Simulation summary

With r2SCAN+rVV10, we obtain for Tb2In3Pb3 (P4mm) a conventional cell volume (8 atoms) of 208.7 Å³.